First-principles data

Crystal; Space group; Method; Result
TbScSb; P4/nmm; r2SCAN+rVV10; bulk modulus 77 GPa
Zn2In3Ga4; C2/m; r2SCAN; formation energy 0.1 eV per atom